Simulation summary

Mg4RuIrSn2 in P-6m2, hexagonal, Mössbauer signal from 99Ru nuclei by DFT-r2SCAN -> chemical isomer shift of Ru relative to ruthenium metal -0.40 mm/s, Ru quadrupole coupling constant -0.25 mm/s, Vzz(Ru) -3.20 ×10²¹ V/m², η of the EFG at Ru 0.00